DFT results

At the PW91 level, RhNiAl2 (P4/mmm) shows a unit cell volume of 51.57 Å³ and a number of formula units Z of 1.
According to HSE06, Ga2Al4N3As3 (Cm) has a unit cell volume (Z = 2) of 385.1 Å³ and a volume per atom of 16.04 Å³.
According to optB88-vdW, Au3Cu (I4/mmm) has a unit cell volume (Z = 2) of 133.0 Å³ and a volume per atom of 16.62 Å³.
At the r²SCAN level, Fe4RhPd4 (I4/mmm) shows a unit cell volume (18 atoms) of 249.1 Å³.
According to HSE06, La2InAlO6 (P21/c) has a unit cell volume of 249.0 Å³ and a number of atoms in the cell of 20.
According to MACE-MPA-0 (machine-learned potential), MgCd2Hg2O5 (P1) has a unit cell volume of 164.8 Å³, a number of formula units Z of 1 and a volume per atom of 16.48 Å³.
At the PBEsol level, Co4CN (Fdd2) shows a unit cell volume of 423.4 Å³ and a number of atoms in the cell of 48.
According to r²SCAN, Mo2As2P (Amm2) has a unit cell volume of 169.7 Å³ and a number of atoms in the cell of 10.
According to HISS+SOC, Ta6CN2 (P-31m) has a unit cell volume of 119.1 Å³ and a number of atoms in the cell of 9.
At the PBEsol level, TiRuZnSn (I-4m2) shows a unit cell volume of 124.6 Å³ and a number of atoms in the cell of 8.
According to r²SCAN, MgInBr3 (Pnma) has a unit cell volume of 586.7 Å³ and a number of atoms in the cell of 20.
At the LDA level, CsCl-type YCu shows a unit cell volume of 38.53 Å³ and a number of formula units Z of 1.
According to r²SCAN, Na2YS2F (Cmmm) has a unit cell volume of 261.9 Å³ and a number of atoms in the cell of 12.
At the SevenNet-0 (machine-learned potential) level, VO2 (Cmcm) shows a unit cell volume of 304.6 Å³ and a number of formula units Z of 8.
At the r²SCAN level, GaAl6P7 (I-4m2) shows a unit cell volume of 574.5 Å³ and a number of formula units Z of 2.
At the r²SCAN level, Lu4Se5 (I4/m) shows a unit cell volume of 435.6 Å³, a number of atoms in the cell of 18 and a volume per atom of 24.20 Å³.